First-principles data

| compound | space group | case | method | remark | result |
|---|---|---|---|---|---|
| stannite-type CuInS4Zn2 | - | excess electron self-trapped as a small polaron | r2SCAN | no self-trapped carrier was found | energy gain of the trapped state over the delocalized state 0.00 eV |
| GeHf3O8 | I-42m, tetragonal | self-trapped hole (STH) | r2SCAN | - | energy gain of the trapped state over the delocalized state 0.49 eV; level position above the VBM 1.52 eV; energy cost of the lattice distortion 1.03 eV; hopping energy barrier E_hop 0.22 eV |
| M-terbium orthotantalate | - | self-trapped hole (STH) | r2SCAN | - | energy gain of the trapped state over the delocalized state 0.45 eV; level position above the VBM 1.53 eV; energy cost of the lattice distortion 1.08 eV; hopping energy barrier E_hop 0.20 eV |
| AsPSiZn | Cc, monoclinic | excess electron self-trapped as a small polaron | r2SCAN | no self-trapped carrier was found | energy gain of the trapped state over the delocalized state 0.00 eV |
| CdIn4As4Se | R3m | self-trapped electron | r²SCAN+rVV10 | no self-trapped carrier was found | energy gain of the trapped state over the delocalized state 0.00 eV |
| Ba2WO3F4 | Cc | self-trapped electron | r2SCAN | - | energy gain of the trapped state over the delocalized state 0.74 eV; level depth from the CBM (E_CBM − E) 1.74 eV; energy cost of the lattice distortion 1.00 eV; hopping energy barrier E_hop 0.06 eV |
| Al6Ge5 | R-3c | self-trapped electron | r2SCAN | no self-trapped carrier was found | energy gain of the trapped state over the delocalized state 0.00 eV |
| F5GaIn2 | C2/c, monoclinic | excess electron self-trapped as a small polaron | r²SCAN+rVV10 | - | energy gain of the trapped state over the delocalized state 0.45 eV; level depth from the CBM (E_CBM − E) 1.28 eV; energy cost of the lattice distortion 0.83 eV |
| ordered BeGeAs1.5P0.5 | C2, monoclinic | excess electron self-trapped as a small polaron | r2SCAN | no self-trapped carrier was found | energy gain of the trapped state over the delocalized state 0.00 eV |
| AsIn3Se3 | Cm, monoclinic | self-trapped hole (STH) | r²SCAN+rVV10 | - | energy gain of the trapped state over the delocalized state 0.15 eV; level position above the VBM 0.67 eV; energy cost of the lattice distortion 0.52 eV |
| lanthanum calcium oxoborate | Cm, monoclinic | self-trapped hole (STH) | r2SCAN | - | energy gain of the trapped state over the delocalized state 0.88 eV; level position above the VBM 2.27 eV; energy cost of the lattice distortion 1.39 eV |
| C20H44Li2N4 | P-1, triclinic | self-trapped hole (STH) | r²SCAN+rVV10 | - | energy gain of the trapped state over the delocalized state 0.21 eV; level position above the VBM 0.59 eV; energy cost of the lattice distortion 0.38 eV |
| GaSc3Te6 | Cmc2_1, orthorhombic | self-trapped hole (STH) | r²SCAN+rVV10 | no self-trapped carrier was found | energy gain of the trapped state over the delocalized state 0.00 eV |
| BIBO | Pca2_1, orthorhombic | self-trapped hole (STH) | r2SCAN | - | energy gain of the trapped state over the delocalized state 0.62 eV; level position above the VBM 2.18 eV; energy cost of the lattice distortion 1.56 eV; hopping energy barrier E_hop 0.16 eV |
| scheelite-type barium tungsten oxide | I4_1/a, tetragonal | self-trapped hole (STH) | r2SCAN | - | energy gain of the trapped state over the delocalized state 0.60 eV; level position above the VBM 2.28 eV; energy cost of the lattice distortion 1.68 eV; hopping energy barrier E_hop 0.11 eV |
| Li6NBr3 | Ibca | self-trapped electron | r2SCAN | no self-trapped carrier was found | energy gain of the trapped state over the delocalized state 0.00 eV |